Computed values

Within r²SCAN, Na4Al3Ge3O12Cl (P-43n) is found to have a per-axis rms displacement of Na atoms from equilibrium at 298 K of 0.128 angstrom, a per-axis rms displacement of Al atoms from equilibrium at 298 K of 0.084 angstrom, a per-axis rms displacement of Ge atoms from equilibrium at 298 K of 0.082 angstrom, a per-axis rms displacement of O atoms from equilibrium at 298 K of 0.107 angstrom and a per-axis rms displacement of Cl atoms from equilibrium at 298 K of 0.146 angstrom. Within r²SCAN, Cs1 F4 I1 O1 (No. 62) is found to have a per-axis rms displacement of Cs atoms from equilibrium at 298 K of 0.182 angstrom, a per-axis rms displacement of I atoms from equilibrium at 298 K of 0.168 angstrom, a per-axis rms displacement of O atoms from equilibrium at 298 K of 0.204 angstrom and a per-axis rms displacement of F atoms from equilibrium at 298 K of 0.226 angstrom. Within r²SCAN, N2 O3 Ti3 (No. 63) is found to have a per-axis rms displacement of Ti atoms from equilibrium at 298 K of 0.063 angstrom, a per-axis rms displacement of O atoms from equilibrium at 298 K of 0.081 angstrom and a per-axis rms displacement of N atoms from equilibrium at 298 K of 0.064 angstrom. barium silver tantalum oxide (Ba2AgTaO6) (No. 225) was studied in r²SCAN, where its per-axis rms displacement of Ag atoms from equilibrium at 298 K equals 0.056 angstrom, its per-axis rms displacement of Ba atoms from equilibrium at 298 K equals 0.082 angstrom, its per-axis rms displacement of Ta atoms from equilibrium at 298 K equals 0.057 angstrom and its per-axis rms displacement of O atoms from equilibrium at 298 K equals 0.100 angstrom. cesium zinc phosphide (CsZn4P3) (No. 123) was studied in r²SCAN, where its per-axis rms displacement of Cs atoms from equilibrium at 298 K equals 0.140 angstrom, its per-axis rms displacement of Zn atoms from equilibrium at 298 K equals 0.119 angstrom and its per-axis rms displacement of P atoms from equilibrium at 298 K equals 0.099 angstrom. cesium manganese iodide (Cs3MnI5) (No. 140) was studied in r2SCAN+U+rVV10, where its per-axis rms displacement of Cs atoms from equilibrium at 298 K equals 0.191 angstrom, its per-axis rms displacement of Mn atoms from equilibrium at 298 K equals 0.173 angstrom and its per-axis rms displacement of I atoms from equilibrium at 298 K equals 0.197 angstrom. Within r²SCAN, CuAlCr4S8 (F-43m) is found to have a per-axis rms displacement of Cu atoms from equilibrium at 298 K of 0.096 angstrom, a per-axis rms displacement of Al atoms from equilibrium at 298 K of 0.078 angstrom, a per-axis rms displacement of Cr atoms from equilibrium at 298 K of 0.073 angstrom and a per-axis rms displacement of S atoms from equilibrium at 298 K of 0.077 angstrom. zirconium iron silicide (Zr2Fe3Si) (No. 194) was studied in r²SCAN, where its per-axis rms displacement of Zr atoms from equilibrium at 298 K equals 0.064 angstrom, its per-axis rms displacement of Fe atoms from equilibrium at 298 K equals 0.061 angstrom and its per-axis rms displacement of Si atoms from equilibrium at 298 K equals 0.067 angstrom. As1 Ca1 O6 Pd1 (No. 149) was studied in r²SCAN, where its per-axis rms displacement of Ca atoms from equilibrium at 298 K equals 0.086 angstrom, its per-axis rms displacement of Pd atoms from equilibrium at 298 K equals 0.063 angstrom, its per-axis rms displacement of As atoms from equilibrium at 298 K equals 0.069 angstrom and its per-axis rms displacement of O atoms from equilibrium at 298 K equals 0.085 angstrom. F4 Na2 O1 V1 (No. 15) was studied in r2SCAN+U, where its per-axis rms displacement of Na atoms from equilibrium at 298 K equals 0.128 angstrom, its per-axis rms displacement of V atoms from equilibrium at 298 K equals 0.098 angstrom, its per-axis rms displacement of O atoms from equilibrium at 298 K equals 0.147 angstrom and its per-axis rms displacement of F atoms from equilibrium at 298 K equals 0.125 angstrom. Within r2SCAN+rVV10, NaSmSe2 (R-3m) is found to have a per-axis rms displacement of Na atoms from equilibrium at 298 K of 0.138 angstrom, a per-axis rms displacement of Sm atoms from equilibrium at 298 K of 0.093 angstrom and a per-axis rms displacement of Se atoms from equilibrium at 298 K of 0.095 angstrom. Within r²SCAN, calcium copper oxide (CaCu6O8) (No. 225) is found to have a per-axis rms displacement of Ca atoms from equilibrium at 298 K of 0.071 angstrom, a per-axis rms displacement of Cu atoms from equilibrium at 298 K of 0.072 angstrom and a per-axis rms displacement of O atoms from equilibrium at 298 K of 0.079 angstrom. Within r2SCAN+U+rVV10, CrF5 (Pbcm) is found to have a per-axis rms displacement of Cr atoms from equilibrium at 298 K of 0.128 angstrom and a per-axis rms displacement of F atoms from equilibrium at 298 K of 0.168 angstrom. P1 S1 Tm1 (No. 62) was studied in r²SCAN, where its per-axis rms displacement of Tm atoms from equilibrium at 298 K equals 0.072 angstrom, its per-axis rms displacement of P atoms from equilibrium at 298 K equals 0.082 angstrom and its per-axis rms displacement of S atoms from equilibrium at 298 K equals 0.072 angstrom. Within r²SCAN, strontium holmium rhodium oxide (Sr3HoRhO6) (No. 167) is found to have a per-axis rms displacement of Sr atoms from equilibrium at 298 K of 0.074 angstrom, a per-axis rms displacement of Ho atoms from equilibrium at 298 K of 0.062 angstrom, a per-axis rms displacement of Rh atoms from equilibrium at 298 K of 0.055 angstrom and a per-axis rms displacement of O atoms from equilibrium at 298 K of 0.081 angstrom. Ba5Ru2O9(O2) (C2/c) was studied in r²SCAN, where its per-axis rms displacement of Ba atoms from equilibrium at 298 K equals 0.093 angstrom, its per-axis rms displacement of Ru atoms from equilibrium at 298 K equals 0.068 angstrom and its per-axis rms displacement of O atoms from equilibrium at 298 K equals 0.124 angstrom. Within r²SCAN, As1 F1 Hf1 O4 (No. 12) is found to have a per-axis rms displacement of Hf atoms from equilibrium at 298 K of 0.063 angstrom, a per-axis rms displacement of As atoms from equilibrium at 298 K of 0.061 angstrom, a per-axis rms displacement of O atoms from equilibrium at 298 K of 0.094 angstrom and a per-axis rms displacement of F atoms from equilibrium at 298 K of 0.102 angstrom. zinc beryllium oxide (Zn3BeO4) (No. 121) was studied in r²SCAN, where its per-axis rms displacement of Zn atoms from equilibrium at 298 K equals 0.081 angstrom, its per-axis rms displacement of Be atoms from equilibrium at 298 K equals 0.077 angstrom and its per-axis rms displacement of O atoms from equilibrium at 298 K equals 0.076 angstrom. ZnCoO3 (C2/c) was studied in r2SCAN+U, where its per-axis rms displacement of Zn atoms from equilibrium at 298 K equals 0.082 angstrom, its per-axis rms displacement of Co atoms from equilibrium at 298 K equals 0.059 angstrom and its per-axis rms displacement of O atoms from equilibrium at 298 K equals 0.079 angstrom. Within r²SCAN, Ag1 La1 O1 S1 (No. 100) is found to have a per-axis rms displacement of Ag atoms from equilibrium at 298 K of 0.156 angstrom, a per-axis rms displacement of La atoms from equilibrium at 298 K of 0.080 angstrom, a per-axis rms displacement of O atoms from equilibrium at 298 K of 0.087 angstrom and a per-axis rms displacement of S atoms from equilibrium at 298 K of 0.106 angstrom. Li2B4O7 (I41cd) was studied in r²SCAN, where its per-axis rms displacement of Li atoms from equilibrium at 298 K equals 0.130 angstrom, its per-axis rms displacement of B atoms from equilibrium at 298 K equals 0.079 angstrom and its per-axis rms displacement of O atoms from equilibrium at 298 K equals 0.089 angstrom. MgMnGe2O6 (C2/c) was studied in r2SCAN+U, where its per-axis rms displacement of Mg atoms from equilibrium at 298 K equals 0.074 angstrom, its per-axis rms displacement of Mn atoms from equilibrium at 298 K equals 0.081 angstrom, its per-axis rms displacement of Ge atoms from equilibrium at 298 K equals 0.064 angstrom and its per-axis rms displacement of O atoms from equilibrium at 298 K equals 0.080 angstrom. Within r²SCAN, intermetallic Fe9Co7 (No. 221) is found to have a per-axis rms displacement of Fe atoms from equilibrium at 298 K of 0.058 angstrom and a per-axis rms displacement of Co atoms from equilibrium at 298 K of 0.058 angstrom. neodymium beryllium chromium sulfide (Nd3BeCrS7) (No. 173) was studied in r²SCAN, where its per-axis rms displacement of Nd atoms from equilibrium at 298 K equals 0.090 angstrom, its per-axis rms displacement of Be atoms from equilibrium at 298 K equals 0.099 angstrom, its per-axis rms displacement of Cr atoms from equilibrium at 298 K equals 0.077 angstrom and its per-axis rms displacement of S atoms from equilibrium at 298 K equals 0.089 angstrom.